Computed values

- Heusler TaNi$_{2}$Ga: PBEsol lowest ω$_{opt}$(Γ) (< 0 if imaginary) 139.8 cm⁻¹, average linear CTE at 300 K 11.15 ×10⁻⁶ K⁻¹, thermodynamic Grüneisen parameter γ$_{th}$ at 300 K 2.303, Cp (300 K) 98.96 J/(mol K), entropy S at T = 298.15 K 147.84 J/(mol K)
- ScFeZn11 [C2/m]: r2SCAN convex hull distance ΔE$_{hull}$ 33 meV/atom, energy of cohesion 2.04 eV atom⁻¹, DOS at E$_{F}$ 0.32 per eV per atom, unenhanced Sommerfeld coefficient γ 9.8 mJ/(mol K²), density 7.19 g/cm^3
- Be2SiON2 [Cmc21]: a learned potential, harmonic, at constant volume, on a structure that the potential relaxed and DFT didn't harmonic vibrational heat capacity at T = 298 K using a machine-learning force field (MLFF) 75.0 J/(mol K)
- Ga1 Ru3 [Fm$\bar{3}$m], in the Co$_{3}$Ga lattice: PBEsol+DMFT electronic heat capacity coefficient 14.788 mJ/(mol K²)
- Ag7 Pd2 Sr3 [R$\bar{3}$m]: r2SCAN convex hull distance ΔE$_{hull}$ 55 meV/atom, energy of cohesion 3.08 eV atom⁻¹, DOS at E$_{F}$ 0.44 per eV per atom, unenhanced Sommerfeld coefficient γ 12.4 mJ/(mol K²), density 7.78 g/cm^3
- Pd1 Pt1 Si2 [Fm$\bar{3}$m]: PBEsol+DMFT electronic heat capacity coefficient 3.056 mJ/(mol K²)
- Ge1 O4 Rh1 [Cmmm], +2% [010] uniaxial strain, lateral dimensions fixed: PBEsol+DMFT electronic heat capacity coefficient 14.484 mJ/(mol K²)
- CoPt3 [P-6m2]: r2SCAN convex hull distance ΔE$_{hull}$ 77 meV/atom, energy of cohesion 5.50 eV atom⁻¹, DOS at E$_{F}$ 0.99 per eV per atom, unenhanced Sommerfeld coefficient γ 9.32 mJ/(mol K²), density 18.47 g/cm^3, formation energy per atom including spin-orbit coupling -0.045 eV atom⁻¹
- AgSnO(PO4) [C2/c]: r2SCAN heat capacity at 50 K and constant volume 31.2 J/(mol K), heat capacity at 100 K and constant volume 67.2 J/(mol K), heat capacity at 200 K and constant volume 113.6 J/(mol K), heat capacity at 298 K and constant volume 140.8 J/(mol K), heat capacity at 600 K and constant volume 177.6 J/(mol K), heat capacity at 1000 K and constant volume 190.4 J/(mol K)
- MoPt3 [Pm-3m], -1.5% biaxial strain in the (001) plane: PBEsol+DMFT electronic heat capacity coefficient 20.312 mJ/(mol K²)
- Ba1 Ga6 Zn1 [P4/mmm]: r2SCAN convex hull distance ΔE$_{hull}$ 0.0 meV/atom, energy of cohesion 2.90 eV atom⁻¹, DOS at E$_{F}$ 0.25 per eV per atom, unenhanced Sommerfeld coefficient γ 4.80 mJ/(mol K²), density 6.26 g/cm^3
- VNi6Zn [P4/mmm]: r2SCAN convex hull distance ΔE$_{hull}$ 0.0 meV/atom, energy of cohesion 4.46 eV atom⁻¹, DOS at E$_{F}$ 0.60 per eV per atom, unenhanced Sommerfeld coefficient γ 11.28 mJ/(mol K²), density 8.94 g/cm^3
- B2 C8 N8 Zn1 [P$\bar{3}$m1]: r2SCAN+rVV10 heat capacity at 50 K and constant volume 70 J/(mol K), heat capacity at 100 K and constant volume 152 J/(mol K), heat capacity at 200 K and constant volume 253 J/(mol K), heat capacity at 298 K and constant volume 308 J/(mol K), heat capacity at 600 K and constant volume 380 J/(mol K), heat capacity at 1000 K and constant volume 422 J/(mol K)
- Sc5 Te6 [C2/m]: r2SCAN+rVV10 convex hull distance ΔE$_{hull}$ 29 meV/atom, energy of cohesion 4.70 eV atom⁻¹, DOS at E$_{F}$ 0.58 per eV per atom, unenhanced Sommerfeld coefficient γ 15.1 mJ/(mol K²), density 5.57 g/cm^3, formation energy per atom including spin-orbit coupling -1.405 eV atom⁻¹
- ordered SrRuGe$_{0.5}$Si$_{0.5}$ [P4mm]: r2SCAN convex hull distance ΔE$_{hull}$ 25 meV/atom, energy of cohesion 4.71 eV atom⁻¹, DOS at E$_{F}$ 0.26 per eV per atom, unenhanced Sommerfeld coefficient γ 1.83 mJ/(mol K²), density 5.66 g/cm^3
- As3 Mo2 [C2/m], -2% uniaxial strain parallel to [001]: PBEsol+DMFT electronic heat capacity coefficient 6.015 mJ/(mol K²)
- Hf3 Si2 [P4/mbm]: r2SCAN, harmonic, at constant volume isochoric heat capacity at 298 K from r2SCAN harmonic lattice dynamics 113.0 J/(mol K)
- Ag2 Ge1 Mg1 Se4 [I$\bar{4}$]: r2SCAN+rVV10 phonon contribution to the entropy (T = 50 K) 68.0 J/(mol K), phonon contribution to the entropy (T = 100 K) 143.2 J/(mol K), phonon contribution to the entropy (T = 200 K) 253.6 J/(mol K), phonon contribution to the entropy (T = 298 K) 326.4 J/(mol K), phonon contribution to the entropy (T = 600 K) 462.4 J/(mol K), phonon contribution to the entropy (T = 1000 K) 563.2 J/(mol K)
- filled skutterudite LaFe4As12 [Im-3]: PBEsol+DMFT at 600 K with a fixed double counting, paramagnetic DMFT gap in the paramagnetic phase 0.0 eV, correlation-induced mass enhancement calculated with DMFT 1.33, electronic specific heat coefficient γ per formula unit from dynamical mean-field theory 38.6 mJ/(mol K²), largest equal-time local moment along one axis in DMFT 1.63 Bohr magnetons, long-time μ$_{loc}$ (DMFT) 0.31 Bohr magnetons [experimental value: band gap = 0 eV (a metal, no gap), Sommerfeld coefficient = 134 mJ/(mol K²) (from fit above the magnetic ordering temperature, specific heat)]
- Co1 O1 [R$\bar{3}$m]: r2SCAN+U heat capacity at 50 K and constant volume 4.4 J/(mol K), heat capacity at 100 K and constant volume 17.0 J/(mol K), heat capacity at 200 K and constant volume 34.4 J/(mol K), heat capacity at 298 K and constant volume 41.6 J/(mol K), heat capacity at 600 K and constant volume 47.6 J/(mol K), heat capacity at 1000 K and constant volume 49.0 J/(mol K) [experimental value: Co1 O1 (Fm-3m): heat capacity = 52.6 J/(mol K)]
- Ca1 O4 Se1 [I4$_{1}$/a]: r2SCAN average linear CTE at 300 K 12.98 ×10⁻⁶ K⁻¹, thermodynamic Grüneisen parameter γ$_{th}$ at 300 K 1.409, Cp (300 K) 111.42 J/(mol K), entropy S at T = 298.15 K 110.34 J/(mol K)
- B4 Mo1 Rh2 [Immm]: r2SCAN convex hull distance ΔE$_{hull}$ 64 meV/atom, energy of cohesion 6.27 eV atom⁻¹, DOS at E$_{F}$ 0.25 per eV per atom, unenhanced Sommerfeld coefficient γ 4.13 mJ/(mol K²), density 8.83 g/cm^3
- Ge2 Ti1 [I4/mmm]: PBEsol+DMFT electronic heat capacity coefficient 7.443 mJ/(mol K²)
- Ca1 N1 Ru1 [P4$_{2}$/mmc]: PBEsol+DMFT electronic heat capacity coefficient 4.740 mJ/(mol K²)
- Y2ScHfP4 [P2/m]: r2SCAN convex hull distance ΔE$_{hull}$ 5 meV/atom, energy of cohesion 5.74 eV atom⁻¹, DOS at E$_{F}$ 0.19 per eV per atom, unenhanced Sommerfeld coefficient γ 3.68 mJ/(mol K²), density 5.35 g/cm^3, formation energy per atom including spin-orbit coupling -1.721 eV atom⁻¹
- BaSr2O3 [P-3m1]: r2SCAN entropy S at T = 298.15 K 180.36 J/(mol K)
- Cu4 Mg2 Pt1 Rh1 [I4/mmm]: PBEsol+DMFT electronic heat capacity coefficient 5.384 mJ/(mol K²)
- Cu$_{9}$Al$_{4}$ with 4/36 substitution of Cu atoms by Pd: r2SCAN volume change vs. the unreacted elements -3.70 %, formation enthalpy -0.303 eV/atom, energy above competing phases 0.021 eV/atom
- LaPdTl [P-62m]: r2SCAN phonon contribution to the entropy (T = 50 K) 29.7 J/(mol K), phonon contribution to the entropy (T = 100 K) 69.3 J/(mol K), phonon contribution to the entropy (T = 200 K) 117.6 J/(mol K), phonon contribution to the entropy (T = 298 K) 147.0 J/(mol K), phonon contribution to the entropy (T = 600 K) 198.9 J/(mol K), phonon contribution to the entropy (T = 1000 K) 237.0 J/(mol K)
- Ag1 Ga2 Ge1 Sr1 [Imm2]: r2SCAN convex hull distance ΔE$_{hull}$ 5 meV/atom, energy of cohesion 3.26 eV atom⁻¹, DOS at E$_{F}$ 0.23 per eV per atom, unenhanced Sommerfeld coefficient γ 2.75 mJ/(mol K²), density 6.38 g/cm^3
- As3 Sc4 Se1 [Pm$\bar{3}$m]: PET-OMAD-S (machine-learned potential) lowest ω$_{opt}$(Γ) (< 0 if imaginary) 99.06 cm⁻¹, average linear CTE at 300 K 11.55 ×10⁻⁶ K⁻¹, thermodynamic Grüneisen parameter γ$_{th}$ at 300 K 1.588, Cp (300 K) 189.28 J/(mol K), entropy S at T = 298.15 K 238.96 J/(mol K)
- C1 Hf2 In1 Nb1 [P4/mmm]: PBEsol+DMFT electronic heat capacity coefficient 6.100 mJ/(mol K²)